DFT results

| crystal | space group | method | remark | magnetic moment [μB/formula unit] |
|---|---|---|---|---|
| InO6RuSr2 | P2_1/c, no. 14 | r²SCAN | - | 0.00 |
| CrMn2Se4 | P-42m, no. 111 | M06-SX | doubtful; another spin order may be lower | 8.00 |